Computed values

* Rb4SrF6 in R-3c: r²SCAN shifted to the HSE06 gap refractive index at long wavelengths 1.43, electronic permittivity 2.04, refractive index at 589 nm 1.44, birefringence at long wavelengths 0.005, birefringence at 589 nm 0.006, Abbe number 95
* monoclinic BaMnSe2 in P21/c: r²SCAN+rVV10 shifted to the HSE06 gap refractive index at long wavelengths 2.32, electronic permittivity 5.40, refractive index at 589 nm 2.46, birefringence at long wavelengths 0.075, birefringence at 589 nm 0.088, Abbe number 12
* ZrTiO4 in I41/a: r²SCAN shifted to the HSE06 gap refractive index at long wavelengths 2.23, electronic permittivity 4.97, refractive index at 589 nm 2.29, birefringence at long wavelengths 0.150, birefringence at 589 nm 0.166, Abbe number 31 [measured: ZrTiO4 (Pbcn): refractive index 2.2 (film, at 500 nm)]
* triclinic C18H15ClN2O2S in P-1: r²SCAN+rVV10 shifted to the HSE06 gap refractive index at long wavelengths 1.81, electronic permittivity 3.26, refractive index at 589 nm 1.87, birefringence at long wavelengths 0.335, birefringence at 589 nm 0.399, Abbe number 16
* C8H8Cu2Mo4N4O13 in P-1: r²SCAN+rVV10 shifted to the HSE06 gap refractive index at long wavelengths 2.16, electronic permittivity 4.66, refractive index at 589 nm 2.37, birefringence at long wavelengths 0.295, birefringence at 589 nm 0.477, onset of direct absorption at 1 per μm 1.99 eV
* Sr2AcPaSb4 in P2/m: r²SCAN shifted to the HSE06 gap+SOC refractive index at long wavelengths 3.91, electronic permittivity 15.3, refractive index at 589 nm 3.11, birefringence at long wavelengths 0.391, birefringence at 589 nm 0.331, onset of direct absorption at 1 per μm 0.51 eV
* tetragonal BiCu2InSe4 in I-42m: r²SCAN shifted to the HSE06 gap+SOC refractive index at long wavelengths 3.30, electronic permittivity 10.9, refractive index at 589 nm 3.37, birefringence at long wavelengths 0.096, birefringence at 589 nm 0.651, onset of direct absorption at 1 per μm 1.25 eV
* Ba6Co7F26 in Cm: r²SCAN+U shifted to the HSE06 gap refractive index at long wavelengths 1.56, electronic permittivity 2.44, refractive index at 589 nm 1.57, birefringence at long wavelengths 0.005, birefringence at 589 nm 0.005, Abbe number 77
* Na2AmO2(BO3) in Cmcm: r²SCAN shifted to the HSE06 gap refractive index at long wavelengths 1.84, electronic permittivity 3.37, refractive index at 589 nm 1.90, birefringence at long wavelengths 0.254, birefringence at 589 nm 0.253, onset of direct absorption at 1 per μm 2.58 eV
* cubic Sr6Sn2NF in Fm-3m: r²SCAN+rVV10 shifted to the HSE06 gap refractive index at long wavelengths 4.05, electronic permittivity 16.4, refractive index at 589 nm 3.31, onset of direct absorption at 1 per μm 0.32 eV, computed onset above band gap 0.00 eV, onset of direct absorption at 10 per μm 1.10 eV
* orthorhombic CaCu2O4 in Pmna: r²SCAN shifted to the HSE06 gap refractive index at long wavelengths 2.39, electronic permittivity 5.70, refractive index at 589 nm 2.63, birefringence at long wavelengths 0.544, birefringence at 589 nm 0.719, onset of direct absorption at 1 per μm 2.70 eV
* AgGaSiO4 in I-4: r²SCAN shifted to the HSE06 gap refractive index at long wavelengths 1.69, electronic permittivity 2.86, refractive index at 589 nm 1.71, birefringence at long wavelengths 0.013, birefringence at 589 nm 0.014, Abbe number 47
* MgO in P63/mmc: r²SCAN shifted to the HSE06 gap refractive index at long wavelengths 1.69, electronic permittivity 2.87, refractive index at 589 nm 1.71, birefringence at long wavelengths 0.004, birefringence at 589 nm 0.004, Abbe number 63 [measured: MgO (NaCl type, Fm-3m): electronic permittivity 2.95 (infrared reflectivity oscillator fit); MgO (periclase, Fm-3m): refractive index 1.74 (visible light)]
* cubic HeZn6O6 in Pm-3: r²SCAN shifted to the HSE06 gap refractive index at long wavelengths 1.78, electronic permittivity 3.19, refractive index at 589 nm 1.84, Abbe number 15, onset of direct absorption at 1 per μm 3.06 eV, computed onset above band gap 0.00 eV
* monoclinic PaVO4F in C2/m: r²SCAN shifted to the HSE06 gap refractive index at long wavelengths 2.10, electronic permittivity 4.43, refractive index at 589 nm 2.30, birefringence at long wavelengths 0.041, birefringence at 589 nm 0.135, onset of direct absorption at 1 per μm 2.54 eV
* cubic (NH4)2PdBr6 in Fm-3m: r²SCAN+rVV10 shifted to the HSE06 gap refractive index at long wavelengths 2.39, electronic permittivity 5.73, refractive index at 589 nm 3.19, onset of direct absorption at 1 per μm 1.82 eV, computed onset above band gap 0.64 eV, onset of direct absorption at 10 per μm 2.05 eV
* tetragonal Cs4AmO5 in I4: r²SCAN shifted to the HSE06 gap refractive index at long wavelengths 1.88, electronic permittivity 3.54, refractive index at 589 nm 1.96, birefringence at long wavelengths 0.146, birefringence at 589 nm 0.185, onset of direct absorption at 1 per μm 2.28 eV
* monoclinic Rb2Nd2NpS6 in C2/m: r²SCAN+rVV10 shifted to the HSE06 gap refractive index at long wavelengths 2.08, electronic permittivity 4.35, refractive index at 589 nm 2.17, birefringence at long wavelengths 0.156, birefringence at 589 nm 0.191, Abbe number 17
* monoclinic SrPb(CN2)Cl2 in Cm: r²SCAN shifted to the HSE06 gap+SOC refractive index at long wavelengths 2.01, electronic permittivity 4.04, refractive index at 589 nm 2.09, birefringence at long wavelengths 0.340, birefringence at 589 nm 0.395, Abbe number 17
* AsI in C2/m: r²SCAN+rVV10 shifted to the HSE06 gap refractive index at long wavelengths 3.19, electronic permittivity 10.2, refractive index at 589 nm 3.91, birefringence at long wavelengths 0.760, birefringence at 589 nm 1.466, onset of direct absorption at 1 per μm 1.45 eV
* tetragonal HgZnSe2 in I-42d: r²SCAN+rVV10 shifted to the HSE06 gap refractive index at long wavelengths 2.83, electronic permittivity 8.03, refractive index at 589 nm 2.98, birefringence at long wavelengths 0.051, birefringence at 589 nm 0.084, onset of direct absorption at 1 per μm 1.06 eV
* tetragonal LaCuOTe in P4/nmm: r²SCAN shifted to the HSE06 gap refractive index at long wavelengths 2.73, electronic permittivity 7.45, refractive index at 589 nm 2.99, birefringence at long wavelengths 0.069, birefringence at 589 nm 0.125, onset of direct absorption at 1 per μm 2.40 eV
* CaPbZn2F8 in I-4: r²SCAN shifted to the HSE06 gap refractive index at long wavelengths 1.59, electronic permittivity 2.52, refractive index at 589 nm 1.60, birefringence at long wavelengths 0.005, birefringence at 589 nm 0.006, Abbe number 53
* trigonal SrPtSeO6 in P312: r²SCAN shifted to the HSE06 gap refractive index at long wavelengths 2.06, electronic permittivity 4.25, refractive index at 589 nm 2.12, birefringence at long wavelengths 0.205, birefringence at 589 nm 0.238, Abbe number 24